Crystal & System & Method & Surface ionization energy [eV] & experiment \\
\hline
(1 1 0)-oriented zinc-blende aluminum arsenide surface & thickness t = 10.0 Å & hybrid DFT (HSE06) & 5.8 & AlAs (F-43m): surface ionisation energy 6 eV \\